Calculated properties

triclinic LiCrHP$_2$O$_7$ [P$\bar{1}$, triclinic] | r²SCAN+U | heat of formation -2.25 eV per atom
rhombohedral CeY$_3$Pa$_4$C$_8$ [R$\bar{3}$m, rhombohedral] | hybrid DFT (HSE06) | heat of formation -0.54 eV per atom